Computed values

compound; symmetry; functional; remark; result
BaHfS3; No. 62; r2SCAN+rVV10; -; magnetic moment 0.00 μB/formula unit
triclinic CuWO4; -; HSE06; not the ground state; total spin moment per formula unit 1.00 μB
BaPuO4; No. 57; r2SCAN+U; -; magnetic moment 2.00 μB per formula unit
V2RuGe; No. 40; r2SCAN; -; magnetic moment 0.00 μB per formula unit